Compound, Space group, Method, Result
V2TlRb2F7, No. 139, r²SCAN+U shifted to the HSE06 gap, refractive index extrapolated to infinite wavelength 1.63; electronic dielectric constant 2.64; optical constant n at 589 nm 1.65; long-wavelength refractive-index anisotropy 0.003; birefringence Δn at 589 nm 0.006; Abbe number Vd 35
Be2Tl3KF8, No. 164, r²SCAN shifted to the HSE06 gap, refractive index extrapolated to infinite wavelength 1.67; electronic dielectric constant 2.80; optical constant n at 589 nm 1.70; long-wavelength refractive-index anisotropy 0.003; birefringence Δn at 589 nm 0.004; Abbe number Vd 36
LaCrO3, Pm-3m, r²SCAN+U shifted to the HSE06 gap, refractive index extrapolated to infinite wavelength 2.22; electronic dielectric constant 4.94; optical constant n at 589 nm 2.28; Abbe number Vd 31; absorption threshold for vertical transitions at α = 1 μm⁻¹ 4.70 eV; theoretical absorption onset energy minus bandgap 1.22 eV
FeCu2Ba2F11, No. 145, r²SCAN+U shifted to the HSE06 gap, refractive index extrapolated to infinite wavelength 1.53; electronic dielectric constant 2.34; optical constant n at 589 nm 1.54; long-wavelength refractive-index anisotropy 0.014; birefringence Δn at 589 nm 0.015; Abbe number Vd 67
CuH3IO6·H2O, P212121, r²SCAN+rVV10 shifted to the HSE06 gap, refractive index extrapolated to infinite wavelength 1.76; electronic dielectric constant 3.09; optical constant n at 589 nm 1.79; long-wavelength refractive-index anisotropy 0.132; birefringence Δn at 589 nm 0.145; Abbe number Vd 34
K2MnGeCl6, P-1, r²SCAN+U+rVV10 shifted to the HSE06 gap, refractive index extrapolated to infinite wavelength 1.91; electronic dielectric constant 3.63; optical constant n at 589 nm 1.97; long-wavelength refractive-index anisotropy 0.018; birefringence Δn at 589 nm 0.024; Abbe number Vd 18
CrCs2Cl2F4, No. 139, r²SCAN+U+rVV10 shifted to the HSE06 gap, refractive index extrapolated to infinite wavelength 1.69; electronic dielectric constant 2.86; optical constant n at 589 nm 1.72; long-wavelength refractive-index anisotropy 0.101; birefringence Δn at 589 nm 0.121; absorption threshold for vertical transitions at α = 1 μm⁻¹ 4.97 eV
C4H5N5O4, No. 7, r²SCAN+rVV10 shifted to the HSE06 gap, refractive index extrapolated to infinite wavelength 1.96; electronic dielectric constant 3.83; optical constant n at 589 nm 2.22; long-wavelength refractive-index anisotropy 0.757; birefringence Δn at 589 nm 1.238; absorption threshold for vertical transitions at α = 1 μm⁻¹ 2.47 eV
Tl6AtBr5, C2/m, r²SCAN shifted to the HSE06 gap + spin-orbit coupling, refractive index extrapolated to infinite wavelength 2.38; electronic dielectric constant 5.64; optical constant n at 589 nm 2.68; long-wavelength refractive-index anisotropy 0.023; birefringence Δn at 589 nm 0.034; absorption threshold for vertical transitions at α = 1 μm⁻¹ 2.22 eV
PuOsH5, Cmcm, r²SCAN shifted to the HSE06 gap, refractive index extrapolated to infinite wavelength 2.73; electronic dielectric constant 7.44; optical constant n at 589 nm 2.95; long-wavelength refractive-index anisotropy 0.186; birefringence Δn at 589 nm 0.228; absorption threshold for vertical transitions at α = 1 μm⁻¹ 2.36 eV
GeSi15, No. 2, r²SCAN shifted to the HSE06 gap, refractive index extrapolated to infinite wavelength 3.35; electronic dielectric constant 11.2; optical constant n at 589 nm 3.78; long-wavelength refractive-index anisotropy 0.001; birefringence Δn at 589 nm 0.005; absorption threshold for vertical transitions at α = 1 μm⁻¹ 2.94 eV
VLiO2, No. 12, r²SCAN+U shifted to the HSE06 gap, refractive index extrapolated to infinite wavelength 2.14; electronic dielectric constant 4.57; optical constant n at 589 nm 2.27; long-wavelength refractive-index anisotropy 0.433; birefringence Δn at 589 nm 0.650; absorption threshold for vertical transitions at α = 1 μm⁻¹ 3.01 eV
InGeTe3, No. 148, r²SCAN+rVV10 shifted to the HSE06 gap, refractive index extrapolated to infinite wavelength 3.45; electronic dielectric constant 11.9; optical constant n at 589 nm 4.25; long-wavelength refractive-index anisotropy 0.385; birefringence Δn at 589 nm 0.817; absorption threshold for vertical transitions at α = 1 μm⁻¹ 1.47 eV
PaLa2Tl2S6, No. 12, r²SCAN+rVV10 shifted to the HSE06 gap, refractive index extrapolated to infinite wavelength 2.32; electronic dielectric constant 5.36; optical constant n at 589 nm 2.60; long-wavelength refractive-index anisotropy 0.102; birefringence Δn at 589 nm 0.285; absorption threshold for vertical transitions at α = 1 μm⁻¹ 2.15 eV
YSrBS4, No. 11, r²SCAN shifted to the HSE06 gap, refractive index extrapolated to infinite wavelength 2.33; electronic dielectric constant 5.42; optical constant n at 589 nm 2.43; long-wavelength refractive-index anisotropy 0.051; birefringence Δn at 589 nm 0.061; Abbe number Vd 18
Li3LaAs2, P-3m1, r²SCAN shifted to the HSE06 gap, refractive index extrapolated to infinite wavelength 3.25; electronic dielectric constant 10.6; optical constant n at 589 nm 3.74; long-wavelength refractive-index anisotropy 0.020; birefringence Δn at 589 nm 0.163; absorption threshold for vertical transitions at α = 1 μm⁻¹ 1.39 eV
C18H10F12I2N2, No. 2, r²SCAN+rVV10 shifted to the HSE06 gap, refractive index extrapolated to infinite wavelength 1.80; electronic dielectric constant 3.23; optical constant n at 589 nm 1.88; long-wavelength refractive-index anisotropy 0.527; birefringence Δn at 589 nm 0.666; Abbe number Vd 11
C30H24N4, No. 2, r²SCAN+rVV10 shifted to the HSE06 gap, refractive index extrapolated to infinite wavelength 1.93; electronic dielectric constant 3.73; optical constant n at 589 nm 2.09; long-wavelength refractive-index anisotropy 0.470; birefringence Δn at 589 nm 0.749; absorption threshold for vertical transitions at α = 1 μm⁻¹ 2.83 eV
TcAgTlCl6, No. 163, r²SCAN+rVV10 shifted to the HSE06 gap, refractive index extrapolated to infinite wavelength 2.08; electronic dielectric constant 4.34; optical constant n at 589 nm 2.31; long-wavelength refractive-index anisotropy 0.050; birefringence Δn at 589 nm 0.107; absorption threshold for vertical transitions at α = 1 μm⁻¹ 2.36 eV
Mn4Ca4O11, No. 4, r²SCAN+U shifted to the HSE06 gap, refractive index extrapolated to infinite wavelength 2.38; electronic dielectric constant 5.66; optical constant n at 589 nm 2.60; long-wavelength refractive-index anisotropy 0.049; birefringence Δn at 589 nm 0.114; absorption threshold for vertical transitions at α = 1 μm⁻¹ 2.58 eV